MgTi3ON3 (space group #123); r2SCAN; total spin moment per formula unit: 0.00 μB
HfZr2VN4 (space group #25); LDA; total spin moment per formula unit: 0.03 μB
LiBaAu (space group #187); PBE; magnetic moment: 0.00 μB per formula unit
Na6CrO4(O2)2 (space group Pmn21); r2SCAN; total magnetic moment per formula unit: 0.00 μB
CsNaZnGeP4 (space group #82); r2SCAN+rVV10; magnetic moment: 0.00 μB/formula unit
MgTi(PO4)2 (space group #12); r2SCAN; total magnetic moment: 0.00 μB per formula unit
POBr (space group P212121); r2SCAN+rVV10; net moment: 0.00 μB per formula unit
In3Ge3Te5 (space group #1); r2SCAN+rVV10; magnetic moment: 0.00 μB per formula unit
Ti6V6N11 (space group #12); r2SCAN (remark: the magnetic order is undecided); magnetic moment: 1.86 μB per formula unit
Ti6Co2AuC6 (space group Cmme); r2SCAN (remark: the magnetic order is undecided); net moment: 0.00 μB per formula unit
La2FeVO6 (space group P-1); r2SCAN+U (remark: the magnetic order is undecided); magnetic moment: 0.00 μB/formula unit
BaMn3(PO4)3 (space group Imma); r2SCAN; total magnetic moment per formula unit: 0.00 μB
ScGa15O24 (space group #146); HSE06; magnetic moment: 0.00 μB/formula unit
K2NaAgTe2 (space group #115); r2SCAN; total magnetic moment: 0.00 μB per formula unit
Tm3Y2Pt4 (space group #14); r2SCAN (remark: 4f moments left out); net moment per formula unit: 0.00 μB
Na2Al4O7 (space group #147); PBEsol; magnetic moment: 0.00 μB per formula unit
CaPdCu (space group Pnma); r2SCAN; total magnetic moment: 0.00 μB/formula unit
Pb2S5 (space group C2); optB86b-vdW; magnetic moment: 0.00 μB per formula unit
GaAl3N4 (space group #156); r2SCAN; net moment: 0.00 μB/formula unit
TiNiGe (space group #186); r2SCAN; net moment per formula unit: 0.00 μB
Fe6AlGe (space group #123); r2SCAN; total spin moment: 14.74 μB per formula unit
Tl2BaHgF6 (space group #146); PBEsol; total spin moment per formula unit: 0.00 μB
CoPtCuAl3 (space group #25); r2SCAN (remark: another spin order may be lower); total magnetic moment: 1.94 μB per formula unit
In2TeSe (space group #160); r2SCAN+rVV10; net magnetic moment: 0.00 μB per formula unit